DFT results

Formula  Space group  Case  Functional  Formation energy with Fermi level in mid gap [eV]
ordered ZnSe0.5S0.5  R3m  Al_Zn, Wyckoff 3a (0, 0, 0), at the chemical potential limit that most favors the defect  r2SCAN with HSE06 band edges  -0.18
C10H8CdN6S2  Cmce  S vacancy, in equilibrium with the phases into which the crystal would decompose  r2SCAN+rVV10 with HSE06 band edges  1.13